First-principles data

Within r2SCAN, Mg14CrCu (P-6m2) is found to have a mean Bader basin volume V_Bader of Mg of 12.3 Å³, a mean Bader basin volume V_Bader of Cr of 58.6 Å³ and a mean Bader basin volume V_Bader of Cu of 41.4 Å³.